crystal, symmetry, functional, result
orthorhombic K3BiP2S8, No. 19, r2SCAN+rVV10, "electrons per atom (filled shells, K 3p) 6.0; band centre from the valence band top (filled shells, K 3p) -13.07 eV; electrons per atom (filled shells, Bi 6s) 2.0; band centre from the valence band top (filled shells, Bi 6s) -10.08 eV; electrons per atom (filled shells, Bi 6p) 2.1; electrons per atom (filled shells, P 3p) 2.8"
Ca2In8Bi, P4/mmm, r²SCAN, "electrons per atom (filled shells, In 5s) 1.3; band centre from the Fermi level (filled shells, In 5s) -5.04 eV; electrons per atom (filled shells, In 5p) 2.0; band centre from the Fermi level (filled shells, In 5p) -2.88 eV; electrons per atom (filled shells, Bi 6s) 1.8; band centre from the Fermi level (filled shells, Bi 6s) -10.72 eV"
tetragonal Ni2PtAu, No. 123, r²SCAN, "electrons per atom (filled shells, Ni 3d) 8.8; band centre from the Fermi level (filled shells, Ni 3d) -1.76 eV; electrons per atom (filled shells, Pt 5d) 9.0; band centre from the Fermi level (filled shells, Pt 5d) -3.79 eV; electrons per atom (filled shells, Au 5d) 9.7; band centre from the Fermi level (filled shells, Au 5d) -4.88 eV"
rhombohedral CmZnPO, No. 166, r²SCAN, "electrons per atom (filled shells, Cm 6d) 1.5; band centre from the valence band top (filled shells, Cm 6d) -4.42 eV; electrons per atom (filled shells, Cm 5f) 7.1; band centre from the valence band top (filled shells, Cm 5f) -2.78 eV; electrons per atom (filled shells, Zn 3d) 10; band centre from the valence band top (filled shells, Zn 3d) -7.31 eV"
CsCl-type IrGa, Pm-3m, r²SCAN, "electrons per atom (filled shells, Ir 5d) 8.1; band centre from the Fermi level (filled shells, Ir 5d) -3.83 eV; electrons per atom (filled shells, Ga 4s) 1.0; band centre from the Fermi level (filled shells, Ga 4s) -8.88 eV; electrons per atom (filled shells, Ga 4p) 2.1; band centre from the Fermi level (filled shells, Ga 4p) -5.80 eV"
tetragonal Zr2RhIr3Si4, No. 115, r²SCAN, "electrons per atom (filled shells, Si 3p) 2.8; band centre from the Fermi level (filled shells, Si 3p) -4.52 eV"
trigonal SrMgIr2Ga2, No. 164, r²SCAN, "electrons per atom (filled shells, Ir 5d) 8.4; band centre from the Fermi level (filled shells, Ir 5d) -2.25 eV; electrons per atom (filled shells, Ga 4s) 1.4; band centre from the Fermi level (filled shells, Ga 4s) -6.61 eV; electrons per atom (filled shells, Ga 4p) 2.5; band centre from the Fermi level (filled shells, Ga 4p) -2.87 eV"
tetragonal SrIrPdGa2, No. 129, r²SCAN, "electrons per atom (filled shells, Ir 5d) 8.2; band centre from the Fermi level (filled shells, Ir 5d) -2.38 eV; electrons per atom (filled shells, Pd 4d) 9.3; band centre from the Fermi level (filled shells, Pd 4d) -3.46 eV; electrons per atom (filled shells, Ga 4s) 1.3; band centre from the Fermi level (filled shells, Ga 4s) -6.62 eV"
triclinic C6H18B10O2, No. 2, r2SCAN+rVV10, "electrons per atom (filled shells, C 2p) 2.8; band centre from the valence band top (filled shells, C 2p) -4.61 eV; electrons per atom (filled shells, H 1s) 0.8; band centre from the valence band top (filled shells, H 1s) -3.72 eV; electrons per atom (filled shells, B 2p) 2.2; band centre from the valence band top (filled shells, B 2p) -3.47 eV"
CaRuPd2Ga4, R-3m, r²SCAN, "electrons per atom (filled shells, Ru 4d) 7.6; band centre from the Fermi level (filled shells, Ru 4d) -2.49 eV; electrons per atom (filled shells, Pd 4d) 9.3; band centre from the Fermi level (filled shells, Pd 4d) -3.81 eV; electrons per atom (filled shells, Ga 4s) 1.2; band centre from the Fermi level (filled shells, Ga 4s) -6.81 eV"
orthorhombic Mg5Ni2Ga12, No. 65, r²SCAN, "electrons per atom (filled shells, Ni 3d) 8.9; band centre from the Fermi level (filled shells, Ni 3d) -2.33 eV; electrons per atom (filled shells, Ga 4s) 1.2; band centre from the Fermi level (filled shells, Ga 4s) -6.61 eV; electrons per atom (filled shells, Ga 4p) 2.5; band centre from the Fermi level (filled shells, Ga 4p) -3.81 eV"
rhombohedral La8As3P3N, No. 166, r2SCAN+rVV10, "electrons per atom (filled shells, As 4p) 3.8; band centre from the Fermi level (filled shells, As 4p) -2.24 eV; electrons per atom (filled shells, P 3p) 3.8; band centre from the Fermi level (filled shells, P 3p) -2.39 eV; electrons per atom (filled shells, N 2p) 4.0; band centre from the Fermi level (filled shells, N 2p) -2.79 eV"